Simulation summary

Task: estimate the r2SCAN meta-GGA result for Hf<sub>2</sub>InC MAX phase in P6<sub>3</sub>/mmc.
Answer: heat of formation -0.82 eV atom⁻¹

Q: What does r2SCAN meta-GGA give for CsScMo2O8 in P-3m1?
A: The heat of formation is -2.59 eV atom⁻¹.